According to DFT-r2SCAN, La₃PdAg₂ [Cmmm] has a permittivity at 633 nm (ε1) of 0.89 and a permittivity at 633 nm (ε2) of 11.

At the DFT-r2SCAN level, YRu₃B₂ [P6/mmm] shows a permittivity at 633 nm (ε1) of -4.0 and a permittivity at 633 nm (ε2) of 15.

According to DFT-r2SCAN, Zr₂FeZn [P4/mmm] has a permittivity at 633 nm (ε1) of 5.8 and a permittivity at 633 nm (ε2) of 19.

At the DFT-r2SCAN level, Ca₂Pd₂GaAl [Ibam] shows a permittivity at 633 nm (ε1) of -7.0 and a permittivity at 633 nm (ε2) of 16.

According to DFT-r2SCAN, La5Sn3I [P63/mcm] has a permittivity at 633 nm (ε1) of 7.2 and a permittivity at 633 nm (ε2) of 15.

At the DFT-r2SCAN level, TiNbPd [P4/nmm] shows a permittivity at 633 nm (ε1) of -2.5 and a permittivity at 633 nm (ε2) of 27.

At the DFT-r2SCAN level, CuInTiS₄ [Imma] shows a permittivity at 633 nm (ε1) of 2.9 and a permittivity at 633 nm (ε2) of 8.0.

At the DFT-r2SCAN level, LaMg₄Pt [Pmma] shows a permittivity at 633 nm (ε1) of -12 and a permittivity at 633 nm (ε2) of 16.

At the DFT-r2SCAN level, Ca₂Pt₂Zn₃ [C2/m] shows a permittivity at 633 nm (ε1) of -11 and a permittivity at 633 nm (ε2) of 9.8.

According to DFT-r2SCAN, LaRhGa₂ [Cmmm] has a permittivity at 633 nm (ε1) of -3.0 and a permittivity at 633 nm (ε2) of 14.

At the r2SCAN+rVV10 level, Sr₂GaSnN [P2₁/m] shows a permittivity at 633 nm (ε1) of 8.6 and a permittivity at 633 nm (ε2) of 8.9.

According to DFT-r2SCAN, CaNiSiN [P4/nmm] has a permittivity at 633 nm (ε1) of 4.6 and a permittivity at 633 nm (ε2) of 6.1.

At the DFT-r2SCAN level, AgPdS₄ [P2/c] shows a permittivity at 633 nm (ε1) of 4.4 and a permittivity at 633 nm (ε2) of 8.9.

According to DFT-r2SCAN, HfNb2Pd9 [I4/mmm] has a permittivity at 633 nm (ε1) of 15 and a permittivity at 633 nm (ε2) of 27.

At the DFT-r2SCAN level, ScRuCuIn [Pmmm] shows a permittivity at 633 nm (ε1) of 3.9 and a permittivity at 633 nm (ε2) of 17.

At the DFT-r2SCAN level, Ba2Au6ZnSn [C2/m] shows a permittivity at 633 nm (ε1) of -7.6 and a permittivity at 633 nm (ε2) of 16.